optB88-vdW gives hexagonal hafnium ditelluride [P63mc] a conventional cell volume (6 atoms) of 193.3 Å³.

r2SCAN+rVV10 predicts that orthorhombic samarium metaphosphate [C2221] has a conventional cell volume (52 atoms) of 673.9 Å³.